Crystal  Symmetry  System  Theory  Remark  Result  observed
ScZrTaO6  #102  -  r2SCAN meta-GGA  -  elastic constant (C11) 270 GPa; elastic constant (C12) 186 GPa; elastic constant (C13) 145 GPa; elastic constant (C33) 461 GPa; elastic constant (C44) 98.9 GPa; elastic constant (C66) 203 GPa  -
Hf8C5N3  #166  -  r2SCAN meta-GGA  -  rms displacement along one axis at 298 K (Hf) 0.049 Å; rms displacement along one axis at 298 K (C) 0.057 Å; rms displacement along one axis at 298 K (N) 0.060 Å  -
ordered In0.5Ga0.5N  #26  oxygen dopant on a nitrogen site (O_N), Wyckoff site 2b, x = 0.5, y = 0.36, z = 0.14, at equilibrium with the host's decomposition phases  r2SCAN with HSE06 band edges  further charges may be stable  formation energy with Fermi level at valence band top (charge +1) -1.32 eV; formation energy with Fermi level at valence band top (charge 0) 0.25 eV  -
In2TaNbO8  P2  -  N12-SX  -  calculated band gap 5.13 eV  -
BiWO4F  #12  -  r2SCAN shifted to the HSE06 gap  -  refractive index at long wavelengths 1.90; electronic permittivity 3.59; refractive index at 589 nm 1.94; birefringence at long wavelengths 0.009; birefringence at 589 nm 0.010; Abbe number 31  -
Mg4In7Al  P-3m1  -  r2SCAN meta-GGA  -  states at the Fermi level 0.42 per eV per atom  -
C7H4AgNO2S2  #14  -  HSE06 hybrid DFT  -  calculated layer band gap 2.62 eV  -
MgLaAgIn  #216  (1 1 0) face, 12.9 Å thick layer  HSE03+SOC  -  work function 3.51 eV  -
MgO  Fm-3m  F on O's site next to a vacancy of O  r2SCAN meta-GGA  -  transition level above valence band (+3/+2) 1.35 eV; transition level above valence band (+2/+1) 2.60 eV  -
tetragonal BiOBr  -  -  r2SCAN+rVV10  -  energy above hull 0.0 meV/atom; cohesive energy 3.59 eV/atom; density 8.08 g/cm³; formation energy with spin-orbit coupling -1.137 eV/atom  density 8.082 g/cm³ (tetragonal, 288 K), formation enthalpy -297 kJ/mol
Tl3PrS3  #11  -  r2SCAN+rVV10  -  electron effective mass 0.33 electron masses  -
yttrium oxyfluoride (0001) [R-3m]/zirconium trisulfide (001) [P21/m] interface  -  -  r2SCAN+rVV10  -  work of separation 0.25 J/m²; shortest distance across 2.93 Å; interface dipole 0.04 eV  -